DFT results

Calculations on crystalline AlTc on amorphous HfO2 with r2SCAN with HSE06 band edges (remark: a learned potential made the glass; doubtful) yield a hole injection barrier of 3.876 eV.
Calculations on tetragonal SnCdN2 (space group I-42d) (on the lattice of CdGeN2) with WC (remark: without LO-TO splitting) yield a maximum zone-center phonon frequency (no LO-TO splitting) of 777 cm⁻¹.
With r²SCAN, we obtain for monoclinic Y2OS2 (space group P21/c) an incompressibility of 96 GPa.
With PBEsol, we obtain for a (101) slab of tetragonal Fe2BaAs2 (3.7 Å film) a surface energy per unit area of 1.10 J/m^2.
Calculations on tetragonal Mg2SrAs2 (space group I4/mmm) with MN15-L yield an orientationally averaged effective hole mass (harmonic average) of 0.472 mₑ and a median of the energy distribution of optical transitions of 3.978 eV.
Calculations on monoclinic Fe3O4F2 (space group C2/m) with r2SCAN+U yield an energy above the convex hull of 97 meV per atom and a density of 4.68 g/cc.
Calculations on monoclinic OsTlNaCl6 (space group C2) with r2SCAN+rVV10 shifted to the HSE06 gap yield a theoretical excess of the optical onset over the energy gap of 0.13 eV, a direct optical absorption onset E_onset at 10 μm⁻¹ of 2.63 eV, an α_direct at λ = 589 nm of 3.7 per μm and a photovoltaic efficiency limit of a 0.5 μm film from direct optical transitions of 20.1 %.
Calculations on GaSnIrS2 (space group Cm) with r²SCAN yield a mean Bader effective charge QB of Ga of 0.95 e, a mean Bader effective charge QB of Sn of 1.12 e, a mean Bader effective charge QB of Ir of -0.40 e and a mean Bader effective charge QB of S of -0.83 e.
With r²SCAN, we obtain for NiPd4Zn5 (space group P4/mmm) a formation energy of -0.51 eV per atom.
With r²SCAN, we obtain for orthorhombic AuCu5 (space group Cmmm) an avg. Im ε_inter for λ from 800 to 2500 nm of 12.
With r²SCAN, we obtain for monoclinic Mn2U2C3 (space group C2/m) a reflectance at 450 nm of 50 %, a reflectance at 550 nm of 55 %, a reflectance at 633 nm of 57 % and a reflectance at 650 nm of 57 %.
With vdW-DF-C09, we obtain for cubic Cd2Ir (space group Fm-3m) a lowest optical phonon frequency at Γ (imaginary shown as negative) of 147.0 cm⁻¹.
Calculations on hexagonal GaAl2PdSr2 (space group P-6m2) with r²SCAN yield a D(E) averaged from about 0.2 eV below to about 0.2 eV above EF of 0.628 states/eV per atom.
With HSE06 + spin-orbit coupling, we obtain for holes in the valence band of monoclinic UPb2CaO6 (space group P21/c) a Seebeck coefficient at 300 K and a carrier concentration of 1e+18 cm⁻³ of 580 μV K⁻¹, a Seebeck coefficient at 300 K and a carrier concentration of 1e+19 cm⁻³ of 384 μV K⁻¹, a Seebeck coefficient at 300 K and a carrier concentration of 1e+20 cm⁻³ of 200 μV K⁻¹ and a Seebeck coefficient at 300 K and a carrier concentration of 1e+21 cm⁻³ of 77 μV K⁻¹.
Calculations on tetragonal Ca11C2N10 (space group P42/mnm) with r²SCAN yield a Pugh ratio (K/G) of 2.39, a speed of longitudinal sound waves of 6.63 km/s, a transverse wave speed cT of 3.44 km/s, an average sound velocity of 3.85 km/s, a T_Debye of 452 K and a minimum lattice thermal conductivity κ_min of 1.2 W/(m·K).
Calculations on cubic Ba3SiO5 (space group P-43m) with r²SCAN yield a 5p orbital population per Ba atom (occupied states) of 5.9, a centroid of the occupied Ba 5p PDOS (E_VBM = 0) of -11.37 eV, a 3p orbital population per Si atom (occupied states) of 0.9, a centroid of the occupied Si 3p PDOS (E_VBM = 0) of -4.09 eV, a 2p orbital population per O atom (occupied states) of 5.3 and a centroid of the occupied O 2p PDOS (E_VBM = 0) of -2.24 eV.